Simulation summary

Task: estimate the r²SCAN+rVV10 shifted to the HSE06 gap result for CdICl2 in P-1.
Answer: refractive index n (λ → ∞) 2.00, high-frequency dielectric constant ε∞ 3.99, RI at 589 nm 2.04, birefringence Δn at long wavelengths 0.489, refractive-index anisotropy at 589 nm 0.633 and direct absorption onset at α = 1 μm⁻¹ 1.51 eV